DFT results

SrRu$_{2}$O$_{8}$ (R-3, rhombohedral) by HSE06 → mean electron effective mass 7.50 electron masses
EuAl2S4 (Cccm) by r2SCAN → formation energy -1.66 eV per atom
double perovskite Sr$_{2}$GdNbO$_{6}$ by r2SCAN → vibrational free energy (50 K) 54 meV/atom, vibrational free energy (100 K) 51 meV/atom, vibrational free energy (200 K) 39 meV/atom, vibrational free energy (298 K) 18 meV/atom, vibrational free energy (600 K) -85 meV/atom, vibrational free energy (1000 K) -278 meV/atom
Li4TlSbO6 (C2) by r2SCAN → energy above hull 22 meV/atom, cohesive energy 4.08 eV/atom, density 5.93 g/cm³, formation energy with spin-orbit coupling -1.742 eV/atom
CdSbP (C2, monoclinic), H in an interstitial position (H$_\text{i}$), defect formation energy minimized over growth conditions by r²SCAN+rVV10 with HSE06 band edges → formation energy with Fermi level in mid gap 0.96 eV
Sc$_{3}$Cu$_{8}$Zn (R3m, rhombohedral) by r2SCAN → nearest neighbours (Cu–Cu) 2.43 Å, nearest neighbours (Sc–Cu) 2.78 Å, nearest neighbours (Cu–Zn) 2.81 Å
orthorhombic Cu$_{2}$GeSe$_{3}$, chromium dissolved at low concentration by r2SCAN (remark: it replaces Ge) → heat of solution at saturation 0.82 eV, change of volume -4.0 Å³ per solute atom, solute moment 3.0 μB
NbGe (Cmcm, orthorhombic) by r2SCAN → unscreened plasma energy of free electrons 2.78 eV, least unscreened plasma energy over polarisations 2.05 eV, lowest plasmon 19.45 eV, sunlight absorbed by an opaque piece 47 %, daylight through a 10 nm film 21 %, width of hyperbolic range 0.00 eV
CaMnAsH (P4/nmm, tetragonal), at 5 gigapascals by PBEsol+DMFT → largest lasting moment of a d shell in the paramagnet 2.002 μB, largest instantaneous moment of a d shell 2.667 μB
Pt$_{2}$ZnGa$_{4}$ (R-3m, rhombohedral) by r2SCAN → formation energy -0.48 eV per atom
Ca$_{2}$InAl (P4/mmm, tetragonal) by r2SCAN → plasma frequency 6.19 eV, rms Fermi velocity 9.70 ×10⁵ m/s, resistivity times mean free path 12.7 ×10⁻¹⁶ Ω m², lowest plasma frequency 6.04 eV, highest plasma frequency 6.27 eV, resistivity times mean free path along best axis 12.7 ×10⁻¹⁶ Ω m²
CoIrZn6 (Pmm2) by r2SCAN → nearest neighbours (Zn–Zn) 2.53 Å, nearest neighbours (Co–Zn) 2.54 Å, nearest neighbours (Ir–Zn) 2.61 Å